Simulation summary

Task: estimate the PET-OMat-S (machine-learned potential) result for AuIrS2 in R-3m.
Answer: cell volume V (hexagonal axes, 12 atoms) 235.7 Å³

Q: What does r²SCAN+rVV10 give for CaZr₄S₈ (calcium zirconium sulfide) in R3̄m?
A: The cell volume V (hexagonal axes, Z = 3) is 902.8 Å³.

Q: What does r²SCAN+rVV10 give for C₁₈H₃₂N₈O₂ in P1̄?
A: The cell volume V is 498.0 Å³ and the number of atoms in the cell is 60.

Q: What does rev-vdW-DF2 give for VPt₂Te₆ (vanadium platinum telluride) in P3̄m1?
A: The cell volume V is 229.9 Å³, the number of formula units Z is 1 and the volume per atom is 25.55 Å³.

Q: What does HSE06 give for CsMo₃O₈ (cesium molybdenum oxide) in P3̄m1?
A: The cell volume V (Z = 1) is 241.8 Å³.

Q: What does r²SCAN+rVV10 give for Pu₄PI₅ in C2/m?
A: The cell volume V (Z = 2) is 696.4 Å³ and the volume per atom is 34.82 Å³.

Q: What does PET-OMat-S (machine-learned potential) give for the Hf-Zr-Mn compound Hf₃ZrMn₈ in P3m1?
A: The cell volume V is 169.2 Å³ and the number of formula units Z is 1.

Q: What does SOGGA give for the Y-Rh-Sn compound YRh₃Sn₂ in P6mm?
A: The cell volume V is 114.5 Å³ and the number of formula units Z is 1.